Calculated properties

[DFT-r2SCAN] Ba₂Sr₃Si₄ [P2₁/c, #14]: rigidity modulus = 21.8 GPa, elastic modulus = 54.0 GPa, lateral contraction ratio ν = 0.24, theoretical density = 3.68 g/cc, K = 33.8 GPa, universal anisotropy index A^U = 0.72
[r2SCAN+rVV10] cotunnite-type calcium dihydride: rigidity modulus = 36 GPa, elastic modulus = 88 GPa
[DFT-r2SCAN] AgHg₂GaS₄ [I4̄2m, #121]: rigidity modulus = 17 GPa, elastic modulus = 46 GPa
[r2SCAN+U] NaCuO₂ (sodium cuprate(III)) [C2/m, #12]: rigidity modulus = 38 GPa, elastic modulus = 97 GPa
[DFT-r2SCAN] SrIr₃B₂ [P6/mmm, #191]: rigidity modulus = 138 GPa, elastic modulus = 347 GPa, lateral contraction ratio ν = 0.25, theoretical density = 13.9 g/cc, K = 235 GPa, universal anisotropy index A^U = 0.06
[r2SCAN+rVV10] Ba4BiSbO [I4mm]: rigidity modulus = 20.5 GPa, elastic modulus = 51.5 GPa, lateral contraction ratio ν = 0.26, theoretical density = 5.80 g/cc, K = 35.0 GPa, universal anisotropy index A^U = 0.15
[r2SCAN+rVV10] C₁₈H₂₀CuN₆O₈ [P1̄, #2]: rigidity modulus = 11.6 GPa, elastic modulus = 30.4 GPa, lateral contraction ratio ν = 0.31, theoretical density = 1.84 g/cc, K = 16.7 GPa, universal anisotropy index A^U = 12
[DFT-r2SCAN] MgZn2-type YbCd₂: rigidity modulus = 29.6 GPa, elastic modulus = 74.6 GPa, lateral contraction ratio ν = 0.26, theoretical density = 9.12 g/cc, K = 52.1 GPa, universal anisotropy index A^U = 0.06
[r2SCAN+rVV10] Y₄BiAs₂Se [P2/m, #10]: rigidity modulus = 50.7 GPa, elastic modulus = 125 GPa, lateral contraction ratio ν = 0.23, theoretical density = 6.36 g/cc, K = 77.2 GPa, universal anisotropy index A^U = 0.74
[DFT-r2SCAN] NaBeB₃O₆ [Pna2₁, #33]: rigidity modulus = 17.6 GPa, elastic modulus = 43.7 GPa, lateral contraction ratio ν = 0.25, theoretical density = 2.25 g/cc, K = 27.6 GPa, universal anisotropy index A^U = 4.8
[DFT-r2SCAN] Mn₂FeGa [Imm2, #44]: rigidity modulus = 70 GPa
[DFT-r2SCAN] SrPd₄Al₈ [I4/mmm, #139]: rigidity modulus = 73.0 GPa, elastic modulus = 182 GPa, lateral contraction ratio ν = 0.25, theoretical density = 5.64 g/cc, K = 119 GPa, universal anisotropy index A^U = 0.18
[r2SCAN+rVV10] Eu4OBr6 [P63mc]: rigidity modulus = 15.6 GPa, elastic modulus = 41.3 GPa, lateral contraction ratio ν = 0.32, theoretical density = 6.02 g/cc, K = 37.8 GPa, universal anisotropy index A^U = 0.04
[DFT-r2SCAN] Ti₂NbSi₆ [C222, #21]: rigidity modulus = 141 GPa, elastic modulus = 328 GPa, lateral contraction ratio ν = 0.16, theoretical density = 4.65 g/cc, K = 162 GPa, universal anisotropy index A^U = 0.15
[r2SCAN+rVV10] KGaBr₄ (potassium tetrabromogallate) [R3c, #161]: rigidity modulus = 3.2 GPa, elastic modulus = 8.8 GPa, lateral contraction ratio ν = 0.37, theoretical density = 3.58 g/cc, K = 11.2 GPa, universal anisotropy index A^U = 4.0
[DFT-r2SCAN] Ti₅ZnB₄N [Pmmm, #47]: rigidity modulus = 164 GPa, elastic modulus = 389 GPa